First-principles data

Task: estimate the r²SCAN result for a disordered solid solution of TixIr1−xO2 (x = 0.75) (space group Pbca).
Answer: heat of mixing 33.2 meV atom⁻¹, alloy interaction parameter 0.531 eV per shared site, theoretical density 5.89 g/cm3 and relative volume deviation from Vegard's law 0.2 %

Task: estimate the r²SCAN result for a disordered solid solution of VxTa1−xB2 (x = 0.5) (space group P6/mmm).
Answer: heat of mixing 13.0 meV atom⁻¹, alloy interaction parameter 0.156 eV per shared site, theoretical density 8.95 g/cm3 and relative volume deviation from Vegard's law 1.0 %

Q: What does r²SCAN give for a disordered solid solution of LaxNd1−xAlO3 (x = 0.238) (space group Pm-3m)?
A: The heat of mixing is -2.5 meV atom⁻¹, the alloy interaction parameter is -0.069 eV per shared site, the theoretical density is 6.80 g/cm3 and the relative volume deviation from Vegard's law is 0.4 %.

Task: estimate the r2SCAN+rVV10 result for a random alloy of Cd0.25Zn0.75Se (space group P63mc).
Answer: heat of mixing 10.0 meV atom⁻¹, alloy interaction parameter 0.106 eV per shared site, theoretical density 5.44 g/cm3 and relative volume deviation from Vegard's law -0.2 %

Task: estimate the r2SCAN+rVV10 result for a disordered solid solution of (AsxSb1−x)2Te3 (x = 0.9) (space group R-3m).
Answer: heat of mixing 1.5 meV atom⁻¹, alloy interaction parameter 0.042 eV per shared site, theoretical density 6.18 g/cm3 and relative volume deviation from Vegard's law 1.2 %

Q: What does r²SCAN give for a disordered solid solution of HfxZr1−xO2 (x = 0.1) (space group Pbca)?
A: The heat of mixing is 0.2 meV atom⁻¹, the alloy interaction parameter is 0.005 eV per shared site, the theoretical density is 6.48 g/cm3 and the relative volume deviation from Vegard's law is 0.0 %.

Task: estimate the r²SCAN result for a disordered solid solution of (BaxSr1−x)2SiO4 (x = 0.875) (space group Pnma).
Answer: heat of mixing 5.0 meV atom⁻¹, alloy interaction parameter 0.159 eV per shared site, theoretical density 5.33 g/cm3 and relative volume deviation from Vegard's law 0.4 %

Task: estimate the r²SCAN result for a random alloy of AgAl0.375Ga0.625Se2 (space group I-42d).
Answer: heat of mixing 0.8 meV atom⁻¹, alloy interaction parameter 0.013 eV per shared site, theoretical density 5.35 g/cm3 and relative volume deviation from Vegard's law 0.0 %

Q: What does r2SCAN+rVV10 give for a disordered solid solution of ScxTi1−xTe (x = 0.25) (space group P6_3/mmc)?
A: The heat of mixing is -13.9 meV atom⁻¹, the alloy interaction parameter is -0.149 eV per shared site, the theoretical density is 6.24 g/cm3 and the relative volume deviation from Vegard's law is -0.4 %.

Q: What does r²SCAN give for a disordered solid solution of LuxSc1−xVO4 (x = 0.25) (space group I4_1/amd)?
A: The heat of mixing is 2.7 meV atom⁻¹, the alloy interaction parameter is 0.086 eV per shared site, the theoretical density is 4.45 g/cm3 and the relative volume deviation from Vegard's law is 0.1 %.

Q: What does r²SCAN give for a random alloy of BaMo0.35W0.65O4 (space group I41/a)?
A: The heat of mixing is 0.1 meV atom⁻¹, the alloy interaction parameter is 0.002 eV per shared site, the theoretical density is 5.83 g/cm3 and the relative volume deviation from Vegard's law is 0.0 %.

Task: estimate the r2SCAN+rVV10 result for a disordered solid solution of CdxMg1−xSe (x = 0.486) (space group F-43m).
Answer: heat of mixing 1.7 meV atom⁻¹, alloy interaction parameter 0.014 eV per shared site, theoretical density 4.47 g/cm3 and relative volume deviation from Vegard's law -0.1 %

Q: What does r²SCAN give for a random alloy of Co2Mn0.25Zr0.75Sn (space group Fm-3m)?
A: The heat of mixing is 24.6 meV atom⁻¹, the alloy interaction parameter is 0.525 eV per shared site, the total spin moment per atom is 0.69 μB/atom, the theoretical density is 8.91 g/cm3 and the relative volume deviation from Vegard's law is 0.5 %.

Task: estimate the r²SCAN result for a disordered solid solution of ScxMo1−xN (x = 0.875) (space group Fm-3m).
Answer: heat of mixing -58.3 meV atom⁻¹, alloy interaction parameter -1.066 eV per shared site, total spin moment per atom 0.00 μB/atom, theoretical density 4.87 g/cm3 and relative volume deviation from Vegard's law -1.0 %

Task: estimate the r²SCAN result for a random alloy of Nb0.75V2.25B2 (space group P4/mbm).
Answer: heat of mixing 61.5 meV atom⁻¹, alloy interaction parameter 0.547 eV per shared site, theoretical density 6.48 g/cm3 and relative volume deviation from Vegard's law 1.0 %

Q: What does r2SCAN+rVV10 give for a disordered solid solution of ZnSn(As1−xPx)2 (x = 0.375) (space group I-42d)?
A: The heat of mixing is 3.6 meV atom⁻¹, the alloy interaction parameter is 0.031 eV per shared site, the theoretical density is 5.22 g/cm3 and the relative volume deviation from Vegard's law is -0.1 %.

Q: What does r2SCAN+rVV10 give for a random alloy of HgTe0.486S0.514 (space group F-43m)?
A: The heat of mixing is 19.6 meV atom⁻¹, the alloy interaction parameter is 0.157 eV per shared site, the theoretical density is 7.82 g/cm3 and the relative volume deviation from Vegard's law is -0.6 %.

Task: estimate the r2SCAN+U result for a disordered solid solution of LaVxTi1−xO3 (x = 0.875) (space group Pnma).
Answer: heat of mixing -3.7 meV atom⁻¹, alloy interaction parameter -0.167 eV per shared site, theoretical density 6.45 g/cm3 and relative volume deviation from Vegard's law 0.2 %

Task: estimate the r2SCAN+U result for a disordered solid solution of NixMg1−xMoO4 (x = 0.125) (space group P2/c).
Answer: heat of mixing 0.4 meV atom⁻¹, alloy interaction parameter 0.020 eV per shared site, total spin moment per atom 0.00 μB/atom, theoretical density 4.81 g/cm3 and relative volume deviation from Vegard's law 0.0 %

Task: estimate the r²SCAN result for a disordered solid solution of ZrxMn1−xO2 (x = 0.875) (space group P2_1/c).
Answer: heat of mixing 40.6 meV atom⁻¹, alloy interaction parameter 1.113 eV per shared site, total spin moment per atom 0.00 μB/atom, theoretical density 5.70 g/cm3 and relative volume deviation from Vegard's law 0.7 %

Task: estimate the r2SCAN+rVV10 result for a disordered solid solution of Sr3Si0.125Ge0.875O (space group Pnma).
Answer: heat of mixing 0.0 meV atom⁻¹, alloy interaction parameter 0.000 eV per shared site, theoretical density 4.52 g/cm3 and relative volume deviation from Vegard's law 0.0 %

Task: estimate the r²SCAN result for a random alloy of Sc1.5In0.5Ge2O7 (space group C2/m).
Answer: heat of mixing 0.0 meV atom⁻¹, alloy interaction parameter 0.001 eV per shared site, theoretical density 4.59 g/cm3 and relative volume deviation from Vegard's law -0.2 %

Task: estimate the r²SCAN result for a disordered solid solution of InScO3 (space group Ia-3).
Answer: heat of mixing 25.4 meV atom⁻¹, alloy interaction parameter 0.254 eV per shared site, theoretical density 5.51 g/cm3 and relative volume deviation from Vegard's law 0.3 %

Task: estimate the r2SCAN+U result for a disordered solid solution of (FexIn1−x)2O3 (x = 0.125) (space group R-3c).
Answer: heat of mixing 18.7 meV atom⁻¹, alloy interaction parameter 0.429 eV per shared site, theoretical density 7.02 g/cm3 and relative volume deviation from Vegard's law 0.2 %

Task: estimate the r2SCAN+rVV10 result for a disordered solid solution of SnSe1−xTex (x = 0.1) (space group Pnma).
Answer: heat of mixing 4.9 meV atom⁻¹, alloy interaction parameter 0.108 eV per shared site, theoretical density 6.06 g/cm3 and relative volume deviation from Vegard's law 0.3 %

Task: estimate the r²SCAN result for a random alloy of Ni0.254Ir0.746 (space group Fm-3m).
Answer: heat of mixing 32.3 meV atom⁻¹, alloy interaction parameter 0.170 eV per shared site, total spin moment per atom 0.26 μB/atom, theoretical density 19.55 g/cm3 and relative volume deviation from Vegard's law 1.9 %

Task: estimate the r2SCAN+U result for a disordered solid solution of YTixV1−xO3 (x = 0.125) (space group Pnma).
Answer: heat of mixing -3.1 meV atom⁻¹, alloy interaction parameter -0.142 eV per shared site, total spin moment per atom 0.37 μB/atom, theoretical density 5.50 g/cm3 and relative volume deviation from Vegard's law 0.0 %

Q: What does r²SCAN give for a disordered solid solution of Nb3Sn0.25Rh0.75 (space group Pm-3n)?
A: The heat of mixing is 13.0 meV atom⁻¹, the alloy interaction parameter is 0.277 eV per shared site, the total spin moment per atom is 0.00 μB/atom, the theoretical density is 9.18 g/cm3 and the relative volume deviation from Vegard's law is -0.1 %.